Computed values

We ran r²SCAN+rVV10 on C4H4CuN3O3 [Pnma] and found that its elastic constant (C44) is 4.0 GPa, its elastic constant (C55) is 10.6 GPa and its elastic constant (C66) is 10.5 GPa. We ran r²SCAN+rVV10 on C13H11Cl2NO2S [P-1] and found that its elastic constant (C45) is -1.6 GPa, its elastic constant (C46) is 0.6 GPa and its elastic constant (C56) is 2.0 GPa. When GaAgMg4 [C2/m] is calculated with r2SCAN, the elastic constant (C11) is 64.4 GPa, the elastic constant (C12) is 46.2 GPa, the elastic constant (C13) is 39.8 GPa, the elastic constant (C22) is 74.4 GPa, the elastic constant (C23) is 36.5 GPa and the elastic constant (C33) is 74.9 GPa. When PbRbPS4 [Pnma] is calculated with r²SCAN+rVV10, the elastic constant (C44) is 2.8 GPa, the elastic constant (C55) is 2.0 GPa and the elastic constant (C66) is 12.7 GPa. We ran r2SCAN on Co4HfSc3 [Pmmm] and found that its elastic constant (C44) is 78.1 GPa, its elastic constant (C55) is 68.0 GPa and its elastic constant (C66) is 68.4 GPa. When CrPdF6 [P-1] is calculated with r²SCAN+U, the elastic constant (C11) is 91.6 GPa, the elastic constant (C12) is 9.3 GPa, the elastic constant (C13) is 44.4 GPa, the elastic constant (C22) is 79.9 GPa, the elastic constant (C23) is 44.2 GPa and the elastic constant (C33) is 111 GPa. We ran r²SCAN+U on CoLuO3 perovskite [Pnma] and found that its elastic constant (C11) is 378 GPa, its elastic constant (C12) is 152 GPa, its elastic constant (C13) is 188 GPa, its elastic constant (C22) is 406 GPa, its elastic constant (C23) is 132 GPa and its elastic constant (C33) is 344 GPa. We ran r2SCAN on NiAs-type CoSb [P63/mmc] and found that its elastic constant (C11) is 190 GPa, its elastic constant (C12) is 64.6 GPa, its elastic constant (C13) is 72.6 GPa, its elastic constant (C33) is 224 GPa and its elastic constant (C44) is 95.5 GPa. When Y2Ni2Cu3 [C2/m] is calculated with r2SCAN, the elastic constant (C46) is 2.4 GPa. We ran r2SCAN on Ca3SrSi2 [Pmc21] and found that its elastic constant (C44) is 22.6 GPa, its elastic constant (C55) is 32.4 GPa and its elastic constant (C66) is 23.4 GPa. When C16H20S2Si2 [P21/c] is calculated with r²SCAN+rVV10, the elastic constant (C46) is -0.7 GPa. We ran r²SCAN+U on CrLaSbO6 [Cc] and found that its elastic constant (C46) is 25.4 GPa. When FeBa3N3 [P63/m] is calculated with r2SCAN, the elastic constant (C11) is 56.0 GPa, the elastic constant (C12) is 11.4 GPa, the elastic constant (C13) is 35.9 GPa, the elastic constant (C33) is 100 GPa and the elastic constant (C44) is 20.6 GPa. When Ir2Si [Fm-3m] is calculated with r2SCAN, the elastic constant (C11) is 483 GPa, the elastic constant (C12) is 173 GPa and the elastic constant (C44) is 40.6 GPa. When CaGeN2 [Pna21] is calculated with r2SCAN, the elastic constant (C44) is 95.3 GPa, the elastic constant (C55) is 38.2 GPa and the elastic constant (C66) is 98.3 GPa. When Rh2NiCa2 [Immm] is calculated with r2SCAN, the elastic constant (C44) is 24.7 GPa, the elastic constant (C55) is 23.3 GPa and the elastic constant (C66) is 47.7 GPa. When VSF3 [P21/c] is calculated with r²SCAN+U, the elastic constant (C11) is 54.8 GPa, the elastic constant (C12) is 40.4 GPa, the elastic constant (C13) is 34.8 GPa, the elastic constant (C22) is 67.6 GPa, the elastic constant (C23) is 25.3 GPa and the elastic constant (C33) is 70.4 GPa. When AlGaMn [Amm2] is calculated with r2SCAN, the elastic constant (C44) is 68.1 GPa, the elastic constant (C55) is 25.4 GPa and the elastic constant (C66) is 65.5 GPa. We ran r²SCAN+rVV10 on Ca4C3S [R3m] and found that its elastic constant (C11) is 99.2 GPa, its elastic constant (C12) is 51.6 GPa, its elastic constant (C13) is 14.5 GPa, its elastic constant (C33) is 98.2 GPa, its elastic constant (C44) is 10.3 GPa and its elastic constant (C14) is -1.3 GPa. We ran r²SCAN+U on MnBaB2O5 [P21/c] and found that its elastic constant (C11) is 117 GPa, its elastic constant (C12) is 58.0 GPa, its elastic constant (C13) is 57.8 GPa, its elastic constant (C22) is 148 GPa, its elastic constant (C23) is 53.5 GPa and its elastic constant (C33) is 112 GPa. We ran r2SCAN on Ti4AsPN2 [P-6m2] and found that its elastic constant (C11) is 329 GPa, its elastic constant (C12) is 115 GPa, its elastic constant (C13) is 134 GPa, its elastic constant (C33) is 382 GPa and its elastic constant (C44) is 171 GPa. We ran r2SCAN on PtLi2H2 [Immm] and found that its elastic constant (C44) is 37.5 GPa, its elastic constant (C55) is 31.5 GPa and its elastic constant (C66) is 39.2 GPa. We ran r²SCAN+rVV10 on AgY5Te4 [I4/m] and found that its elastic constant (C16) is -19.4 GPa. We ran r2SCAN on Al4CoMn3 [P4/mmm] and found that its elastic constant (C11) is 207 GPa, its elastic constant (C12) is 35.2 GPa, its elastic constant (C13) is 72.6 GPa, its elastic constant (C33) is 135 GPa, its elastic constant (C44) is 129 GPa and its elastic constant (C66) is 109 GPa. When SnGeSe4 [P-42c] is calculated with r²SCAN+rVV10, the elastic constant (C11) is 42.3 GPa, the elastic constant (C12) is 8.6 GPa, the elastic constant (C13) is 28.0 GPa, the elastic constant (C33) is 39.8 GPa, the elastic constant (C44) is 24.9 GPa and the elastic constant (C66) is 8.2 GPa. When Pd2Ba2Ge [Fdd2] is calculated with r2SCAN, the elastic constant (C44) is 17.2 GPa, the elastic constant (C55) is 17.4 GPa and the elastic constant (C66) is 26.0 GPa. We ran r2SCAN on Ir2BaGe2 [I4/mmm] and found that its elastic constant (C11) is 192 GPa, its elastic constant (C12) is 68.6 GPa, its elastic constant (C13) is 52.0 GPa, its elastic constant (C33) is 69.6 GPa, its elastic constant (C44) is 49.0 GPa and its elastic constant (C66) is 83.1 GPa. We ran r2SCAN on CaGa4O7 [C2/c] and found that its elastic constant (C44) is 43.2 GPa, its elastic constant (C55) is 38.7 GPa, its elastic constant (C66) is 21.7 GPa, its elastic constant (C15) is 10.1 GPa, its elastic constant (C25) is -1.0 GPa and its elastic constant (C35) is -8.5 GPa. We ran r²SCAN+rVV10 on In2AgSbTe2 [Cmc21] and found that its elastic constant (C44) is 11.3 GPa, its elastic constant (C55) is 10.8 GPa and its elastic constant (C66) is 13.2 GPa. We ran r2SCAN on Al3RhCa3Si2 [P-62m] and found that its elastic constant (C11) is 116 GPa, its elastic constant (C12) is 51.4 GPa, its elastic constant (C13) is 52.0 GPa, its elastic constant (C33) is 149 GPa and its elastic constant (C44) is 66.8 GPa. We ran r²SCAN+rVV10 on Ca2InBi5 [I4/mmm] and found that its elastic constant (C11) is 65.6 GPa, its elastic constant (C12) is 39.0 GPa, its elastic constant (C13) is 44.2 GPa, its elastic constant (C33) is 50.9 GPa, its elastic constant (C44) is 18.7 GPa and its elastic constant (C66) is 4.5 GPa. When ScSiTe3 [P-31m] is calculated with r²SCAN+rVV10, the elastic constant (C11) is 80.7 GPa, the elastic constant (C12) is 18.6 GPa, the elastic constant (C13) is 10.1 GPa, the elastic constant (C33) is 28.4 GPa, the elastic constant (C44) is 9.8 GPa and the elastic constant (C15) is 4.1 GPa.